Crystal & Space group & Method & r²SCAN energy gap without spin-orbit interaction [eV] \\
\hline
Rb2HgZr3O8 & R3m & r2SCAN & 2.86 \\
cubic calcium zirconium hexafluoride & #225 & r2SCAN & 7.70 \\
NaGa2I3 & I4/mmm & r2SCAN & 1.91 \\
AuO8RbS2 & #12 & r2SCAN & 1.71 \\